{"formula": "CaAg2SiSe3S", "sg": "P1", "xc": "TM", "remark": "doubtful: it relaxed to a cell whose proportions differ from the given one's by over 8%", "E_f [eV atom⁻¹]": -0.72}
{"formula": "Mn₂Ir₉Zn", "sg": "P4/mmm, No. 123", "xc": "DFT-r2SCAN", "ħω_p [eV]": 3.80, "rms Fermi velocity ⟨v_F²⟩^(1/2) [×10⁵ m/s]": 2.72, "ρ_0λ product [×10⁻¹⁶ Ω m²]": 10.6, "smallest principal plasma frequency [eV]": 3.75, "Drude plasma energy (maximum over directions) [eV]": 3.82, "best-axis ρλ [×10⁻¹⁶ Ω m²]": 10.5}
{"formula": "Pb7SSe5Te", "sg": "R3m", "xc": "PET-OMat-S (machine-learned potential)", "volume per atom [A^3/atom]": 30.3}
{"formula": "ZrNb₃C₄", "sg": "R3̄m, No. 166", "xc": "DFT-r2SCAN", "plasma energy ħω_p [eV]": 5.6, "rms Fermi velocity [×10⁶ m/s]": 0.65, "Fermi-level density of states g(E_F) summed over spin [per eV per atom]": 0.33, "electron-phonon interaction constant λ_el-ph": 0.90, "transport electron-phonon coupling constant": 1.10, "median phonon energy weighted by α_tr²F(ω)/ω [meV]": 20}
{"formula": "In₀.₄₃₇₅Al₀.₃₇₅Ga₀.₁₈₇₅P/InₓAl₁₋ₓAs (x = 0.25) heterojunction (substrate: GaAs(001))", "xc": "HSE06 with spin–orbit coupling", "valence band offset of the first layer with respect to the second layer [eV]": -0.394, "calculated energy gap of the second layer [eV]": 1.791}
{"formula": "Ir₂In₂B", "sg": "Immm, No. 71", "case": "at 3 GPa", "xc": "MACE-MPA-0 (machine-learned potential)", "lowest Γ-point phonon frequency excluding acoustic modes (imaginary reported as negative) [1/cm]": 80.90}
{"formula": "TiPt₂Al", "sg": "Fm3̄m, No. 225", "xc": "EAM (force field)", "lowest Γ-point phonon frequency excluding acoustic modes (imaginary reported as negative) [1/cm]": 93.01}
{"formula": "KAgUS₃", "sg": "P2₁/m, No. 11", "xc": "r2SCAN+rVV10", "net magnetization [μB/atom]": 0.33}
{"formula": "KHoP₄O₁₂", "sg": "C2/c, No. 15", "case": "at 300 K", "xc": "DFT-r2SCAN", "lattice thermal conductivity κ_L in the a direction [W/mK]": 1.5, "LTC along the b-axis [W/mK]": 1.2, "κ_L along c [W/mK]": 1.3}
{"formula": "Ir₂Ag", "sg": "I4/mmm, No. 139", "xc": "DFT-HSE06", "electronic density of states near the Fermi level (within about 0.2 eV) [states/eV per atom]": 0.467, "average Fermi velocity [10⁵ m/s]": 5.710}
{"formula": "Ba₃SrTa₂S₉", "sg": "P3̄m1, No. 164", "xc": "DFT-PBEsol", "elastic constant C13 [GPa]": 32.74, "elastic constant C33 [GPa]": 61.52, "elastic constant C44 [GPa]": 18.88, "Hill-averaged Poisson ratio": 0.301, "polycrystalline longitudinal sound velocity [km/s]": 4.031, "isotropic aggregate V_S [km/s]": 2.151}
{"formula": "glaserite-type K₃YV₂O₈", "case": "electron carriers", "xc": "HSE06 with spin–orbit coupling", "S at carrier concentration 1e+18 cm⁻³ and T = 600 K [uV/K]": -709, "S at carrier concentration 1e+19 cm⁻³ and T = 600 K [uV/K]": -511, "S at carrier concentration 1e+20 cm⁻³ and T = 600 K [uV/K]": -316, "S at carrier concentration 1e+21 cm⁻³ and T = 600 K [uV/K]": -140}
{"formula": "YPtAl₁₁", "sg": "C2/m, No. 12", "xc": "DFT-r2SCAN", "bulk resistivity times mean free path along the axis where the product is largest [×10⁻¹⁶ Ω m²]": 15.3}
{"formula": "V₄GeSiC₂", "sg": "P6̄m2, No. 187", "xc": "DFT-r2SCAN", "ε_2^inter(0.5 eV)": 38, "ε_2^inter(0.75 eV)": 37, "ε_2^inter(1 eV)": 28, "ε_2^inter(1.25 eV)": 47, "ε_2^inter(1.5 eV)": 25, "ε_2^inter(2 eV)": 19}
{"formula": "RaGaAtO₆", "sg": "P312, No. 149", "xc": "r2SCAN with spin–orbit coupling", "SOC-induced valence-band spin splitting [meV]": 120, "spin-orbit-induced spin splitting in the conduction band [meV]": 0.00}
{"formula": "ordered AgTe₀.₅Se₀.₅", "sg": "Cm, No. 8", "xc": "r2SCAN with spin–orbit coupling", "remark": "The undoped crystal's own electrons and holes change the coefficient by 10 μV/K or more up to 10²¹ per cm³ at 300 K, up to 10²¹ at 600 K and up to 10²¹ at 900 K, and the second set's often at heavier doping and lower temperature too. Those values, of which some even have their sign reversed, hang on the overlap, and on giving electrons and holes the same relaxation time. r2SCAN can close a real gap. HSE06 gives these bands no gap", "intrinsic S at T = 300 K (DOS scattering model) [uV/K]": -7, "intrinsic S at T = 600 K (DOS scattering model) [uV/K]": -13, "intrinsic S at T = 900 K (DOS scattering model) [uV/K]": -16}
{"formula": "Cs₂Pm₂ZrS₆", "sg": "C2/m, No. 12", "xc": "DFT-HSE06", "remark": "4f levels left out", "calculated minimum direct energy gap [eV]": 3.01}
{"formula": "HfZrSnO₆", "sg": "P3m1, No. 156", "xc": "MACE-MPA-0 (machine-learned potential)", "volume per atom [A^3/atom]": 11.2}
{"formula": "C₇H₅Cl₂NS", "sg": "P2₁/c, No. 14", "xc": "r2SCAN+rVV10", "average C Bader charge [e]": 0.12, "average H Bader charge [e]": 0.17, "average N Bader charge [e]": -1.33, "average S Bader charge [e]": 0.09, "average Cl Bader charge [e]": -0.22}
{"formula": "zirconium tungstate (ZrW₂O₈)", "sg": "C2/m, No. 12", "xc": "r2SCAN+rVV10 shifted to the HSE06 gap", "index of refraction at 589 nm for light polarized 40° from the c-axis": 2.04, "refractive index for 589 nm light polarised parallel to the b-axis": 2.11, "refractive index for 589 nm light polarised at an angle of 46° to the a-axis": 2.14}
{"formula": "Sr₃Ti₂VO₉", "sg": "C2/m, No. 12", "xc": "r2SCAN+U", "ΔE to next VB (same spin) [eV]": 0.94}
{"formula": "Fr₂Na₃Cl₅", "sg": "C2/m, No. 12", "xc": "DFT-PBEsol", "remark": "doubtful", "directional harmonic mean hole mass ⟨1/m_h*⟩⁻¹ [m₀]": 3.447}
{"formula": "VS₄I", "sg": "P1̄, No. 2", "xc": "r2SCAN+rVV10", "average QTAIM atomic volume of V [Å³]": 8.7, "average QTAIM atomic volume of S [Å³]": 24.6, "average QTAIM atomic volume of I [Å³]": 42.1}
{"formula": "CuAu₂TaTe₄", "sg": "P4̄2m, No. 111", "case": "temperature: 300", "xc": "derived from AMSET without the carriers' screening of phonons (r2SCAN's bands fitted to HSE06's, with spin-orbit coupling), and from the phonons' Boltzmann equation (r2SCAN)", "p-type zT_max at 600 K with κ_lat extrapolated from 300 K": 0.78}